- K2CrO3(SO4) (P2_1/c, #14): r²SCAN Vzz(Cr) 3.93 ×10²¹ V/m², EFG asymmetry parameter η at the Cr site 0.20, Cr quadrupolar coupling constant CQ (absolute value) 14.3 MHz, highest NQR transition frequency for Cr 7.18 MHz, Vzz(S) 6.49 ×10²¹ V/m², EFG asymmetry parameter η at the S site 0.05
- francium niobium oxide (FrNbO3) (P-1, #2): r²SCAN theoretical band-gap energy 3.88 eV
- Mo2Si3C5 (R3m, #160), -0.5% uniaxial strain along [0001]: r²SCAN theoretical band-gap energy 0.00 eV
- intermetallic Mg5Ni2Ga12 (Cmmm, #65): r²SCAN volume per atom 16.8 Å³ per atom
- SrMgNi(PO4)2 (P-1, #2): r²SCAN+U volume per atom 11.7 Å³ per atom
- tungsten osmium sulfide (W3OsS4) (P-1, #2): r²SCAN volume per atom 16.1 Å³ per atom
- copper palladium oxide (CuPdO2) (I4_1/amd, #141): r²SCAN+U density 7.18 g cm⁻³
- Na3Mg2IrO6 (C2/m): r²SCAN Ir-site μ_spin magnitude (incl. SOC) 0.77 μ_B, O-site μ_spin magnitude (incl. SOC) 0.10 μ_B